Calculations on Co2MnTe6 (space group C2/m) with r²SCAN+rVV10 yield a density of states at the Fermi level of 0.34 per eV per atom. With DFT (r2SCAN), we obtain for Zr2TiNb (space group Fm-3m) a density of states at the Fermi level of 1.04 per eV per atom. Calculations on SrIr2Ga2 (space group Fddd) with DFT (r2SCAN) yield a density of states at the Fermi level of 0.018 per eV per atom. Calculations on Lu3HgN (space group Pm-3m) with DFT (r2SCAN) yield a density of states at the Fermi level of 0.090 per eV per atom. With DFT (r2SCAN), we obtain for V2Pd9Zn (space group P4/mmm) a density of states at the Fermi level of 0.79 per eV per atom. Calculations on V4CN (space group P2_1/c) with DFT (r2SCAN) yield a density of states at the Fermi level of 0.53 per eV per atom. Calculations on Cu8TeS4 (space group Cm) with DFT (r2SCAN) yield a density of states at the Fermi level of 0.41 per eV per atom. Calculations on ZrFe2Pd8 (space group C2/m) with DFT (r2SCAN) yield a density of states at the Fermi level of 0.55 per eV per atom. With r²SCAN+rVV10, we obtain for CaZrSb2 (space group R-3m) a density of states at the Fermi level of 0.20 per eV per atom. With DFT (r2SCAN), we obtain for Ta2NbMo2 (space group C2/m) a density of states at the Fermi level of 0.74 per eV per atom. With DFT (r2SCAN), we obtain for La3Co7Al2 (space group R-3m) a density of states at the Fermi level of 0.54 per eV per atom. Calculations on Sc7Rh3 (space group P6_3mc) with DFT (r2SCAN) yield a density of states at the Fermi level of 0.63 per eV per atom.